Calculated properties

According to PET-OMat-S (machine-learned potential), LaZr2Ga2 intermetallic in I4/mmm has a minimum optical phonon frequency ω_min at the Γ point (imaginary modes negative) of 80.97 1/cm.

At the r2SCAN meta-GGA level, Sn3Ge8Si in P3m1 shows a minimum optical phonon frequency ω_min at the Γ point (imaginary modes negative) of 34.96 1/cm.

According to r2SCAN meta-GGA, the cadmium mercury zinc sulfide CdHg2Zn3S6 in Pmm2 has a minimum optical phonon frequency ω_min at the Γ point (imaginary modes negative) of 19.80 1/cm, a mean phonon thermal conductivity κ_ph at a temperature of 300 K of 1.766 W/(m K) and an average lattice thermal conductivity of the isotopically pure crystal at room temperature of 1.808 W/(m K).

According to PET-OMAD-S (machine-learned potential), Au2TeS3 in Cc has a minimum optical phonon frequency ω_min at the Γ point (imaginary modes negative) of 19.38 1/cm.

According to DFT (PBEsol), zinc-blende SiGe in F-43m (+2.4% biaxial strain in the (110) plane, other dimensions held) has a minimum optical phonon frequency ω_min at the Γ point (imaginary modes negative) of 382.1 1/cm.

According to DFT (PBEsol), Zr2Au3 intermetallic in P4/nmm has a minimum optical phonon frequency ω_min at the Γ point (imaginary modes negative) of 44.60 1/cm.

At the HSE06 hybrid DFT level, ordered RbGaSi0.5Ge0.5 in P-6m2 ((0001) in-plane biaxial strain of +3%, no out-of-plane cell relaxation) shows a minimum optical phonon frequency ω_min at the Γ point (imaginary modes negative) of 40.71 1/cm.